Computed values

ZnHf4N2 (Cmcm, no. 63); r2SCAN meta-GGA; elastic constant (C11): 352 GPa; elastic constant (C12): 130 GPa; elastic constant (C13): 105 GPa; elastic constant (C22): 307 GPa; elastic constant (C23): 130 GPa; elastic constant (C33): 341 GPa
BaCu2InSeS3 (Cm); MACE-MPA-0 (machine-learned potential); highest zone-centre vibration of the computed cell: 304.6 cm⁻¹; energy of mixing from BaCu2InS4 and BaCu2InSe4 in the I-42m structure: -1.960 meV/atom
Sn5Rh6B2 (P-62m, no. 189); r2SCAN meta-GGA; nearest neighbours (Rh–B): 2.16 Å; nearest neighbours (Sn–B): 2.66 Å; nearest neighbours (Rh–Sn): 2.68 Å
AgNa2PS4 (P21, no. 4); r2SCAN meta-GGA; volume: 21.8 Å³/atom
Rh4Co3O12 (Im-3, no. 204); r2SCAN+U; site moments (Rh): 0.37 μB; site moments (O): 0.10 μB
AuLaSrTeSe2 (Cmcm, no. 63); r2SCAN+rVV10; energy above hull: 104 meV/atom; cohesive energy: 4.62 eV/atom; density: 6.69 g/cm³; formation energy with spin-orbit coupling: -1.636 eV/atom
MgC2S2O6F6 (R-3); r2SCAN+rVV10; energy of formation: -1.80 eV/atom
L21 SnRh2Mn; optB86b-vdW; net moment: 1.18 μB/atom; vs observed: saturation moment per atom = 0.775 μB (L21, spontaneous magnetisation at 4.2 or 5 K)
Ga deposited on AlGaSb2(110); r2SCAN meta-GGA; interface energy: 0.623 J/m²
OsRu2Ba3O9 (R-3m, no. 166); r2SCAN meta-GGA; sizes of spin moments (with spin-orbit coupling, Ru): 0.61 μB; sizes of spin moments (with spin-orbit coupling, Os): 0.86 μB; sizes of spin moments (with spin-orbit coupling, O): 0.11 μB; net spin moment (with spin-orbit coupling): 0.26 μB per formula unit
Ga2ZnSc8 (C2/m, no. 12); r2SCAN meta-GGA; quadrupole coupling size (Ga): 13.3 MHz; highest NQR line (Ga): 7.44 MHz
GaCa2GeN (P21/m, no. 11); Boltzmann equation in r2SCAN; share of the lattice thermal conductivity that is tunnelling between modes at 300 K by the Boltzmann equation in r2SCAN: 4.51 %; ratio of the lattice thermal conductivity in r2SCAN at 300 K in the best direction to that in the worst: 2.08; lattice thermal conductivity in r2SCAN at 300 K in the worst direction: 2.18 W/(m K); mean width of the phonons, as a share of their frequency, in r2SCAN at 300 K: 2.3 %; mean lattice thermal conductivity at 300 K by the Boltzmann equation in r2SCAN: 3.62 W/(m K)
Cd2Ni3Pt3 (Pmmm, no. 47), ferromagnetic configuration; TASK; net moment: 0.31 μB/atom
alpha-trigermanium tetranitride, Ga replacing Ge (Ga_Ge), Wyckoff position 6c at (0.09, 0.83, 0.3), chemical potentials set by the host's decomposition phases; r2SCAN with HSE06 band edges (remark: further charges may be stable); formation energy with Fermi level at valence band top (charge 0): 1.89 eV; formation energy with Fermi level at valence band top (charge -1): 2.86 eV
UNaRb2I6 (P21/c, no. 14); r2SCAN+U; electrons per atom (filled shells, Rb 4p): 6.0; band centre from the valence band top (filled shells, Rb 4p): -11.16 eV; electrons per atom (filled shells, U 6d): 1.8; electrons per atom (filled shells, U 5f): 3.2; band centre from the valence band top (filled shells, U 5f): -0.10 eV; electrons per atom (filled shells, I 5p): 5.5
AgCs2P2O7 (Cc, no. 9); r2SCAN meta-GGA; theoretical least direct gap: 0.79 eV